Simulation summary

Within r2SCAN, Ba2Cu2Ga (space group Immm) is found to have a volume of 27.5 Å^3/atom.

Rh2OS2 (space group Pbcn) was studied in r2SCAN+rVV10, where its net spin moment equals 0.00 Bohr magnetons per atom.

Within HSE06 with spin–orbit coupling, GaAlSb2 (space group P-4m2) is found to have an intrinsic Seebeck coefficient along the a axis at 600 K of -316 μV K⁻¹, an intrinsic Seebeck coefficient along the a axis at 900 K of -227 μV K⁻¹, an intrinsic c-axis thermopower at 600 K of -299 μV K⁻¹ and an intrinsic c-axis thermopower at 900 K of -193 μV K⁻¹.

Hf3TiO8 (space group I-42m) was studied in HSE06, where its high-frequency relative permittivity equals 4.65, its frequency of the softest optical mode at the Brillouin-zone center equals 60 cm^-1 and its ω_max(Γ) with LO–TO splitting equals 804 cm^-1.

The point defect V_S in CuAu-ordered copper aluminum disulfide was studied in r2SCAN with HSE06 band edges, where its no-phonon line energy for hole trapping by the defect in charge state -1 equals 1.74 eV, its lattice relaxation energy for hole capture by the -1 charge state equals 0.31 eV, its ⟨ħω⟩ (h⁺ capture, initial q = -1) equals 32 meV, its lower limit of the Huang-Rhys parameter for hole capture at q = -1 equals 9.7, its classical hole capture barrier (q = -1) equals 1.68 eV and its emission maximum assuming radiative hole capture by a center of charge -1 equals 1.43 eV.

C6H4ClN3 (space group Fdd2) was studied in r2SCAN+rVV10, where its E above hull equals 465 meV/atom, its E_coh per atom equals 4.94 eV atom⁻¹ and its ρ_calc equals 1.64 g/cm³.

Interstitial H in RhF3 (space group R-3c) was studied in r2SCAN with HSE06 band edges, where its unpaired electron count at charge +1 equals 0.00 and its unpaired electron count at charge 0 equals 1.

Within r2SCAN+rVV10, amorphous Sn68Al18In14 oxide (remark: a learned potential made the glass; this method failed its lab check; its conductivities tend to be low) is found to have a thermal conductivity (Allen-Feldman, 300 K) of 0.805 W m⁻¹ K⁻¹ and a thermal diffusivity D at room temperature of 0.326 mm²/s.

Within r2SCAN, MgInF5 (space group C2/c) is found to have a mh at 6° to the (100) plane normal of 3.4 m₀, a m*h,b of 8.0 m₀ and a m* of holes at 6° from the c-axis of 19 m₀.

Within r2SCAN, TiNb2B6 (space group P6/mmm) is found to have a Drude plasma frequency of 6.84 eV, a square root of the mean-square Fermi velocity of 8.10 ×10⁵ m/s, a ρ0λ product of 8.82 ×10⁻¹⁶ Ω m², a minimum plasma frequency of 6.71 eV, a largest principal plasma frequency of 6.90 eV and a ρλ product along the best axis of 8.68 ×10⁻¹⁶ Ω m².

Within r2SCAN, HoFe4Al8 (space group I4/mmm) is found to have an unscreened Drude plasma energy of 3.96 eV, a minimum principal-axis bare plasma energy ħω_p,min of 3.03 eV, a position of the lowest plasmon resonance of 17.46 eV, a total solar absorptance of an opaque surface of 44 %, a T_vis of a 10 nm film of 29 % and a width of the photon-energy range with hyperbolic dispersion of 0.00 eV.

GdTeAt (space group Pmmn) was studied in r2SCAN+rVV10, where its largest sphere-integrated spin magnetisation equals 7.03 Bohr magnetons.